DFT results

## CuMnSe$_3$Sr in Cmcm, #63
HSE results
calculated band gap: 0.00 eV

## Al$_4$LaW$_2$ in I4/mmm, #139
HISS+SOC results
calculated band gap: 0.00 eV

## CoCrFeNi in Pm, #6
r²SCAN results
plasma frequency: 3.32 eV
rms Fermi velocity: 2.56 ×10⁵ m/s
resistivity times mean free path: 14.7 ×10⁻¹⁶ Ω m²
lowest plasma frequency: 3.06 eV
highest plasma frequency: 3.71 eV
resistivity times mean free path along best axis: 11.9 ×10⁻¹⁶ Ω m²

## Sr2RhZn3Sn4 in P-4m2
r²SCAN results
states at Fermi level with spin-orbit coupling: 0.45 per eV per atom

## O$_6$Pd$_2$Sn in C2/m, #12
r2SCAN and r2SCAN+rVV10 results
highest polar longitudinal frequency: 634 cm-1

## AlIrRhTa in I$\bar{4}$m2, #119, 193Ir Mössbauer spectroscopy
r²SCAN results
isomer shift against Ir metal (Ir): 0.59 mm/s

## Lu$_2$O$_{16}$Rb$_2$Te$_6$ in P$\bar{1}$, #2
r²SCAN results
mean Bader basin volume (Rb): 28.4 Å³
mean Bader basin volume (Lu): 12.0 Å³
mean Bader basin volume (Te): 19.3 Å³
mean Bader basin volume (O): 17.1 Å³

## ordered Mg$_{0.5}$Zn$_{0.5}$S in P3m1, #156
r²SCAN results
largest shear thickness coupling k2: 3.7 %
largest clamped film e31f: 0.36 C/m²
largest harvesting figure: 1.9 GPa